crystal  space group  system  functional  remark  result
La2IrO6  P21/c  -  HSE06  -  calculated min. direct gap 2.02 eV; calculated fundamental gap including spin–orbit effects 1.88 eV
monoclinic Ba2InGe2  C2/m, no. 12  -  r²SCAN  -  L* (CIELAB colour) 71; a* -1; colour coordinate b* -1; CIE 1976 a,b chroma 2
trigonal Cd3Mg3S5Te  P3m1, no. 156  -  PBEsol  -  formation energy -1.0 eV/atom
Mg4Rh2Ag3  P-3m1  -  r²SCAN  -  optical absorption per unit volume of a small spherical particle in water between 400 and 700 nm 25 μm²/μm³; optical absorption per unit volume of a small spherical particle in water between 700 and 1350 nm 4.2 μm²/μm³
trigonal SrPtWO6  P312, no. 149  -  r2SCAN+D3(BJ)-ATM  -  formation energy -2.0 eV/atom
rhombohedral Na3Tl3CaCl8  R-3m, no. 166  -  r2SCAN+rVV10  -  ΔE(VB1–VB2) 0.27 eV
triclinic CuSnF6  P-1, no. 2  (10-1) facet, terminated by a half layer of F over 2 F, CuSn, 2 F and 2 F, from the bulk band edges  HSE06  -  CBM depth below vacuum 5.3 eV
Sr2CuGe2Si  Fmmm  -  r²SCAN  -  ρλ along the worst axis 138 ×10⁻¹⁶ Ω m²
β-Si3N4  P63/m  Mg on Si's site next to a vacancy of N  r²SCAN  -  metastable (1+/0) CTL above the VBM 0.89 eV; metastable acceptor ionization energy (0/1−) 0.42 eV
BaBi2F12  P-1  -  r2SCAN+rVV10  -  average Bader volume per Ba atom 22.9 Å³; average Bader volume per Bi atom 11.6 Å³; average Bader volume per F atom 14.1 Å³
hexagonal ZrNiSi  P63mc, no. 186  (11-20) facet, film 8.0 angstroms in thickness  HSE06  -  vacuum work function 4.0 eV
amorphous Ge30P10Se42Te18  -  -  r2SCAN+rVV10  a learned potential made the glass  mean Born effective charge (BEC) on germanium atoms 2.28 e; mean Born effective charge (BEC) on phosphorus atoms 0.40 e; mean Born effective charge (BEC) on selenium atoms -1.47 e; mean Born effective charge (BEC) on tellurium atoms -0.55 e
tetragonal Cr2ZrO4  I41/a, no. 88  -  a test of r2SCAN's magnetic order (no splitting calculated)  not an altermagnet  average altermagnetic spin splitting (HSE06) 0.000 eV
monoclinic Ru2I3Br3  Pm, no. 6  -  r2SCAN+rVV10  -  optical absorption per unit volume of a small spherical particle in water between 400 and 700 nm 13 μm²/μm³; optical absorption per unit volume of a small spherical particle in water between 700 and 1350 nm 1.7 μm²/μm³
monoclinic TeSe3O9  Cc, no. 9  -  r²SCAN  -  O 2p electron count per atom (filled states) 4.8; occupied O 2p band center relative to the valence band maximum -2.75 eV
monoclinic GeSbSe  C2/m, no. 12  2D sheet, layer count 1  r2SCAN+D3(BJ)  -  VBM depth below vacuum 4.7 eV
Pb3SnTe4  Pmn21  -  r2SCAN shifted to the HSE06 gap+SOC  -  calculated absorption onset relative to the band gap 0.00 eV; direct optical absorption onset E_onset at 10 μm⁻¹ 1.09 eV; optical absorption coefficient for vertical transitions at a wavelength of 589 nm 50 per μm; theoretical maximum power conversion efficiency of a 0.5 μm thick solar cell from direct absorption 26.1 %
Ti4CoCu  P4/mmm  +1% biaxial strain in the (110) plane  LDA (VWN)  -  calculated VBM–CBM gap 0.0 eV
glassy W–O (25 at.% W and 75 at.% O)  -  native O interstitial (O_i), site-averaged, EF at the VBM, chemical potential referenced to molecular O2  r²SCAN  the same calculation in HSE06 failed its lab check; a learned potential made the glass  formation energy E^f[X^q] at q = +1 -0.38 eV; formation energy E^f[X^q] at q = 0 0.89 eV; formation energy E^f[X^q] at q = -1 2.62 eV; formation energy E^f[X^q] at q = -2 3.32 eV
trigonal Mg2Pd4In3  P-3m1, no. 164  -  r²SCAN  -  mean Bader charge on magnesium atoms 1.60 e; mean Bader charge on palladium atoms -1.00 e; mean Bader charge on indium atoms 0.26 e
tetragonal Ag2Zn9Ga  P4/mmm, no. 123  -  r²SCAN  -  reflectivity for light of wavelength 450 nm 80 %; reflectivity for light of wavelength 550 nm 82 %; reflectivity for light of wavelength 633 nm 90 %; reflectivity for light of wavelength 650 nm 90 %
monoclinic Th2CoSi2  C2/m, no. 12  -  r²SCAN  -  average volume per atom 21 Å^3/atom
trigonal TaTiVN3  P3, no. 143  -  PET-OMat-S (machine-learned potential)  -  lowest zone-centre optic mode frequency (negative when imaginary) 156.7 cm^-1
InBN2  P-4m2  -  HSE06@PBE  -  calculated VBM–CBM gap 2.0 eV